Computed values

compound & space group & theory & result \\
\hline
Y6WO12 & R-3 & r2SCAN & position of the strongest Raman peak 797 cm^-1; integrated intensity of the strongest Raman line as a percentage of the total 32; Raman efficiency of the strongest peak 210 ×10⁻⁹ per cm per sr; total Raman efficiency S$_{tot}$ 650 ×10⁻⁹ per cm per sr; ⟨ε$_{∞}$⟩ 4.21 \\
GeNb$_{2}$O$_{6}$ & No. 9 & r2SCAN & position of the strongest Raman peak 839 cm^-1; integrated intensity of the strongest Raman line as a percentage of the total 16; Raman efficiency of the strongest peak 1300 ×10⁻⁹ per cm per sr; total Raman efficiency S$_{tot}$ 8100 ×10⁻⁹ per cm per sr; ⟨ε$_{∞}$⟩ 5.85 \\
CuAu-type In$_{0.5}$Ga$_{0.5}$P & - & r2SCAN & position of the strongest Raman peak 320 cm^-1; integrated intensity of the strongest Raman line as a percentage of the total 36; Raman efficiency of the strongest peak 630 ×10⁻⁹ per cm per sr; total Raman efficiency S$_{tot}$ 1800 ×10⁻⁹ per cm per sr; ⟨ε$_{∞}$⟩ 9.66 \\
MgAg2Zn & Fm-3m & r2SCAN & position of the strongest Raman peak 98 cm^-1 \\
PrBi2O4I & P4/mmm & r2SCAN & position of the strongest Raman peak 56 cm^-1; integrated intensity of the strongest Raman line as a percentage of the total 56; Raman efficiency of the strongest peak 750 ×10⁻⁹ per cm per sr; total Raman efficiency S$_{tot}$ 1300 ×10⁻⁹ per cm per sr; ⟨ε$_{∞}$⟩ 6.08 \\